Simulation summary

vdW-DF2 predicts that Fr₂PtH₂ (space group I4/mmm) has a unit-cell volume of 304.3 Å³ and a number of atoms in the cell of 10.
PBEsol gives Cu₂ZnIn₂Se₄S (space group Cm) a volume of the conventional unit cell of 460.2 Å³, a number of atoms in the cell of 20 and a volume per atom of 23.01 Å³.
PET-OMat-S (machine-learned potential) gives Fe₆CoPd₂Ni₃ (space group P4mm) a conventional cell volume (12 atoms) of 144.4 Å³.
rev-vdW-DF2 predicts that rock-salt GeSe (space group Fm-3m) has a cell volume V of 179.3 Å³, a number of formula units Z of 4 and a volume per atom of 22.41 Å³.
r²SCAN gives LiMgAlF₆ (space group P321) a unit cell volume (27 atoms) of 268.9 Å³.
r²SCAN predicts that Mo9Ge (space group P-4m2) has a volume of the unit cell of 622.0 Å³ and a number of atoms in the cell of 40.
PET-OMat-S (machine-learned potential) gives Mg₃Y₃AgSi₂ (space group P-62m) a cell volume V of 197.9 Å³ and a number of atoms in the cell of 9.
r²SCAN predicts that PtNi2Cu5 (space group I4/mmm) has a cell volume V of 187.2 Å³ and a number of formula units Z of 2.
r2SCAN+rVV10 gives C10H16I2N2O2 (space group P21/c) a unit-cell volume of 675.8 Å³, a number of formula units Z of 2 and a volume per atom of 10.56 Å³.
r²SCAN gives EuLu₂O₄ (space group Pnma) a unit cell volume of 385.0 Å³, a number of formula units Z of 4 and a volume per atom of 13.75 Å³.
r²SCAN gives Ti₂Rh (space group Cmcm) a unit cell volume of 182.6 Å³ and a number of formula units Z of 4.
MACE-MPA-0 (machine-learned potential) gives Al2NP (space group R3m) a cell volume V (hexagonal axes) of 181.9 Å³, a number of atoms in the cell of 12 and a volume per atom of 15.16 Å³.
r2SCANh gives chalcopyrite zinc silicon diphosphide (space group I-42d) a cell volume V (Z = 4) of 302.2 Å³ and a volume per atom of 18.89 Å³.
MACE-MPA-0+D3(BJ) (machine-learned potential) gives Cs₂SrMg₂S₄ (space group C2/m) a unit cell volume (18 atoms) of 525.2 Å³.
MACE-MPA-0 (machine-learned potential) predicts that RuNi₄Al₅ (space group C2/m) has a unit cell volume of 248.2 Å³ and a number of atoms in the cell of 20.
PBEsol+U gives DyLi2Pb (space group Fm-3m) a unit cell volume (16 atoms) of 344.7 Å³.
r2SCAN+rVV10 predicts that ZrNbFeCoSnTe (space group R3m) has a unit cell volume (hexagonal axes, 18 atoms) of 321.1 Å³.
PBEsol predicts that HgGeTe (space group Pmn2₁) has a unit cell volume of 170.5 Å³, a number of atoms in the cell of 6 and a volume per atom of 28.42 Å³.
r²SCAN predicts that Ag₂CdGeSe₂Te₂ (space group C2) has a unit cell volume of 466.6 Å³ and a number of formula units Z of 2.
r²SCAN predicts that Fe₂MnSn (space group P4/mmm) has a unit cell volume of 57.88 Å³ and a number of atoms in the cell of 4.
r²SCAN gives Ta2Nb3B4N3 (space group P-6m2) a volume of the unit cell of 119.6 Å³, a number of atoms in the cell of 12 and a volume per atom of 9.970 Å³.
PBEsol gives MgCdZnO₃ (space group P6₃mc) a unit-cell volume (12 atoms) of 158.0 Å³.
r2SCAN+rVV10 gives Mn2Pd3 (space group I4/mmm) (remark: not the ground state) a unit cell volume of 148.2 Å³, a number of atoms in the cell of 10 and a volume per atom of 14.82 Å³.
PBEsol predicts that Sr₃ZrTiRuO₉ (space group Amm2) has a conventional cell volume of 376.5 Å³ and a number of atoms in the cell of 30.